First-principles data

ordered W₀.₅Mo₀.₅C (space group P6̄) by DFT-r2SCAN -> volume 11.1 A^3/atom
Y₂ZrN₃ (space group P3̄m1) by DFT-PBEsol -> volume 13.3 A^3/atom
Bi₂Ta₃S₆ (space group P6₃/mcm) by DFT-r2SCAN -> volume 22.7 A^3/atom
Ti₅TaCo₆ (space group Immm) by DFT-r2SCAN -> volume 13.5 A^3/atom
Zn₃Al₃Si₂TaO₁₄ (space group P321) by DFT-HSE06 -> volume 10.7 A^3/atom
Rb₃La₃ZrSe₈ (space group R3̄m) by r2SCAN+rVV10 -> volume 34.3 A^3/atom
Pd₀.₇₄₆Ag₀.₂₅₄ (space group Fm3̄m), random solid solution by DFT-r2SCAN -> volume 15.5 A^3/atom
Li2BaTiO4 (space group I-42m) by SevenNet-l3i5 (machine-learned potential) -> volume 13.7 A^3/atom
PbAc₂Br₂ (space group R3̄m) by r2SCAN+rVV10 -> volume 39.2 A^3/atom
Cd4Zn2STe5 (space group P3m1) by AM05 -> volume 31.0 A^3/atom
YFeSiO₅ (space group C2/c) by DFT-r2SCAN -> volume 11.3 A^3/atom
La₂Ni₃Ge (space group P6̄m2), biaxial ε∥ = +1%, (0001) plane by MS0 -> volume 19.8 A^3/atom